DFT results

Compound; Symmetry; Case; Functional; Result
Ag4Au3In; Immm; -; r2SCAN; "bare intraband plasma frequency ħω_p 7.15 eV; minimum unscreened plasma energy over polarizations 6.26 eV; −Re(ε)/Im(ε) at a wavelength of 633 nm 3.3; solar absorptance αs (opaque) 17 %; luminous transmittance T_lum for a 10 nm thin film 44 %; width of the hyperbolic region 0.00 eV"
SnPtO4; Cmmm; +1.5% biaxial strain in the (100) plane; HSEsol; "calculated Eg^dir 1.470 eV; strain energy 9.908 meV/atom; mean biaxial stress (tension positive) 9.165 GPa"
C3HI2NS; P21/c; -; r2SCAN+rVV10; "hole effective mass mh* at 5° from the (100) normal 1.7 mₑ; b-axis hole mass mh,b 2.1 mₑ; hole effective mass at 5° from the c axis 3.0 mₑ"
Mn2FeWO6; P1; -; r2SCAN+U; magnetic moment per atom 0.00 Bohr magnetons per atom
NdRu2Ge2; I4/mmm; (101) surface plane, terminated by Ge over Ru; r2SCAN; work function Φ 4.61 eV
orthorhombic SrHfO3(010) grown on tetragonal Ba2SnO4(001); -; -; r2SCAN+rVV10 with HSE06 band edges; "valence band lineup (SrHfO3 measured from Ba2SnO4) -0.105 eV; conduction band lineup (SrHfO3 measured from Ba2SnO4) 1.22 eV"
Ti2MoGe2Si4; C222; -; PBEsol; "min. optical phonon freq. at Γ (imag. as negative) 126.0 cm⁻¹; electron-phonon coupling constant λ 0.236; electron mean free path λ (300 K) 13.35 nm"
C32H26N2O4; P-1; -; HSE06; "calculated min. direct gap 1.39 eV; calculated band gap including spin-orbit coupling 1.38 eV"
Ge34Sb5; P-1; (001) surface; r2SCAN+rVV10; specific surface energy 0.53 J/m2
Ag2GaAlTe4; I-4; at 300 K; r2SCAN+rVV10; "lattice thermal conductivity along the a axis 1.6 W/m·K; b-direction phonon thermal conductivity kph 1.6 W/m·K; lattice thermal conductivity along the c axis 1.5 W/m·K"
I4/mmm Bi2O2Se(103) on F-43m AlAs(110); -; -; r2SCAN+rVV10 with HSE06 band edges; valence band lineup (Bi2O2Se measured from AlAs) -0.61 eV
Sc2CBi; P63/mmc; -; r2SCAN; "plasma energy ħω_p 4.34 eV; RMS Fermi velocity 7.02 ×10⁵ m/s; ρ·λ 22.2 ×10⁻¹⁶ Ω m²; min. plasma freq. 1.29 eV; largest intraband plasma frequency 5.23 eV; ρ0λ along the best axis 15.6 ×10⁻¹⁶ Ω m²"
Co2PtAl4; C2/m; R-3m order with 100% unlike pairs; LDA; density of electronic states g(E) within roughly 0.4 eV on either side of the Fermi level 0.407 states/eV per atom
YPdAg; Cmcm; -; r2SCAN+rVV10; bulk modulus B0 101 GPa
Li2YAg; F-43m; -; MS2; volume 20.8 Å3/atom
Ba2YNbO6; C2/m; -; r2SCAN; "hole effective mass at 2° from the c axis 2.5 mₑ; b-axis hole mass mh,b 2.5 mₑ; hole effective mass mh* at 2° from the (100) normal 3.1 mₑ"